Calculated properties

Calculations on VPt₂S₆ (space group R-3) (spins ferromagnetic) with HISS (remark: doubtful: the run may have ended in a false, metastable or unconverged electronic or spin state) yield a largest local spin magnetic moment μ_spin of 1.796 μB.
With HSE06 hybrid DFT, we obtain for Be on Al's site next to a vacancy of Al in wurtzite AlN (space group P63mc) (remark: Be_Al–v_Al can rearrange into a lower defect; another spin is within 0.1 eV) a net spin magnetic moment ms at defect charge 0 of 0 μB, a net spin magnetic moment ms at defect charge -1 of 1 μB and a net spin magnetic moment ms at defect charge -2 of 0 μB.
With r2SCAN meta-GGA, we obtain for CaRh2Ga2 (space group P4/mbm) a plasma energy of 4.78 eV, an rms electron group velocity at EF of 6.60 ×10⁵ m/s, a resistivity–mean free path product (ρλ) of 15.0 ×10⁻¹⁶ Ω m², a minimum plasma frequency of 4.10 eV, a maximum Drude plasma frequency of 5.09 eV and a best-axis ρλ of 13.6 ×10⁻¹⁶ Ω m².
Calculations on Sm₄HoN₅ (space group I4) with r2SCAN meta-GGA yield a conduction-band effective mass of 0.16 m₀.
Calculations on Ni₂P₅O₁₆ (space group P2/c) with r2SCAN+U yield an electron occupation of the 3d subshell per nickel atom of 8.0, an occupied Ni 3d band center relative to the Fermi level of -3.58 eV, an electron occupation of the 3p subshell per phosphorus atom of 1.1, an occupied P 3p band center relative to the Fermi level of -5.97 eV, an electron occupation of the 2p subshell per oxygen atom of 5.0 and an occupied O 2p band center relative to the Fermi level of -3.39 eV.
With DFT-LDA, we obtain for Na₂CdSbH (space group P4/mmm) a cell volume per atom of 18.3 Å^3/atom.
With r2SCAN + spin-orbit coupling, we obtain for CaCuSb (space group P6₃/mmc) (remark: The undoped crystal's own electrons and holes change the coefficient by 10 μV/K or more up to 10¹⁹ per cm³ at 300 K, up to 10²⁰ at 600 K and up to 10²⁰ at 900 K, and the second set's often at heavier doping and lower temperature too. Those values, of which some even have their sign reversed, hang on the overlap, and on giving electrons and holes the same relaxation time. r2SCAN can close a real gap. HSE06 gives these bands a gap of 0.11 eV) a Seebeck coefficient at zero doping and T = 300 K of -43 μV/K, a Seebeck coefficient at zero doping and T = 600 K of -25 μV/K and a Seebeck coefficient at zero doping and T = 900 K of -10 μV/K.
With r2SCAN+U+rVV10, we obtain for K₃Na₃MnCl₈ (space group R-3m) a basal-plane hole effective mass of 6.0 m₀ and a hole effective mass along c of 15 m₀.
Calculations on Sr₂HfPt₄Ga₃ (space group P-4m2) with r2SCAN meta-GGA yield a position of the reflectivity dip of 550 nm and a dip reflectance of 43 %.
Calculations on BaMgCu₂ (space group R-3m) with DFT (PBEsol) yield a cell volume per atom of 23.8 Å^3/atom.
With r2SCAN+D3(BJ), we obtain for Na₂AgAsTe₄ (space group I-4) (remark: doubtful) a reciprocal of the direction-averaged inverse hole effective mass of 1.057 m₀.
Calculations on RuRhSb6 (space group C2/m) with r2SCAN+rVV10 yield a ΔHf of -0.29 eV/atom.
Calculations on SrMgGe (space group P-62m) with r2SCAN meta-GGA yield a volume-specific absorption cross-section σ_abs/V of a small sphere in H₂O (400–700 nm) of 13 μm²/μm³ and a volume-specific absorption cross-section σ_abs/V of a small sphere in H₂O (700–1350 nm) of 1.1 μm²/μm³.
With HSE06 hybrid DFT, we obtain for As substituting for Se in a sheet of BeSe (12.5% As) a calculated widest band gap in the vicinity of the Fermi level of 3.019 eV and a calculated electronic gap between occupied and empty levels of 0.000 eV.
Calculations on Ti₂NbCN₂ (space group P-3m1) with isotropic Eliashberg theory in r2SCAN yield a superconducting transition temperature from isotropic Eliashberg theory of 5.5 K.
Calculations on Sc2MgPd4Al (space group P4/mmm) with r2SCAN meta-GGA yield a volume-specific absorption cross-section σ_abs/V of a small sphere in H₂O (400–700 nm) of 30 μm²/μm³ and a volume-specific absorption cross-section σ_abs/V of a small sphere in H₂O (700–1350 nm) of 4.4 μm²/μm³.